With r²SCAN+rVV10, we obtain for monoclinic GeSr2Te4 (#11) an energy above hull (E_hull) of 73 meV per atom, a cohesion energy of 3.68 eV atom⁻¹, a ρ_calc of 5.17 g/cm^3 and a SOC-corrected formation energy of -1.108 eV atom⁻¹. Calculations on triclinic Li6O7Ru2 (#2) with DFT (r2SCAN) yield an energy above hull (E_hull) of 23 meV per atom, a cohesion energy of 4.55 eV atom⁻¹ and a ρ_calc of 4.25 g/cm^3. With DFT (r2SCAN), we obtain for LuZnPO (R-3m) an energy above hull (E_hull) of 0.0 meV per atom, a cohesion energy of 5.04 eV atom⁻¹ and a ρ_calc of 7.58 g/cm^3. Calculations on monoclinic NaP2PrS6 (#14) with DFT (r2SCAN) (remark: 4f levels left out) yield an energy above hull (E_hull) of 0.0 meV per atom and a ρ_calc of 3.04 g/cm^3.